Computed values

With r2SCAN meta-GGA, we obtain for TiNbGa (P63/mmc) a L* of 80, a CIELAB a* of -1, a colour coordinate b* of 2 and a CIE 1976 a,b chroma of 2.

Calculations on TaMn2Fe6 (#148) with r2SCAN+DMFT at 600 K with a fixed double counting yield a proportion of states on the magnetic ions at the poorer edge of the DMFT band gap, defined as 0 if the gap is absent or set by a broad band of 0.00 % and a DMFT average long-lived local moment per Mn atom of 2.07 μB.

With r2SCAN shifted to the HSE06 gap, we obtain for CaBeO2 (#152) a direct optical absorption onset E_onset at 1 μm⁻¹ of 7.10 eV, a computed blueshift of the absorption onset from the bandgap of 0.22 eV, a direct optical absorption onset E_onset at 10 μm⁻¹ of 7.38 eV, an α_direct at λ = 589 nm of 0.00 per μm and a limiting efficiency of a 0.5-micrometre-thick solar cell based on the direct absorption spectrum of 0.0 %.

With r2SCAN meta-GGA, we obtain for Sr5O(PO4)3 (#176) a total magnetic moment per atom of 0.00 μB/atom.

Calculations on Na3La2YS6 (#12) with r2SCAN meta-GGA yield a formation energy of -2.13 eV per atom.

With r2SCAN meta-GGA, we obtain for MnGa2Se3S (P1) an elastic stiffness constant C44 of 32.8 GPa, an elastic stiffness constant C55 of 32.9 GPa, an elastic stiffness constant C66 of 27.6 GPa, an elastic stiffness constant C14 of 1.1 GPa, an elastic stiffness constant C15 of -3.2 GPa and an elastic stiffness constant C16 of 3.5 GPa.

With r2SCAN meta-GGA, we obtain for Ti3TaN2 (#63) an ε_1 at 633 nm of 3.1 and an imaginary part of the dielectric function at 633 nm of 22.

With r2SCAN meta-GGA, we obtain for the (111) surface of Cr3Co (Pm-3n) (ending in Co over 3 Cr) a work function Φ of 4.16 eV.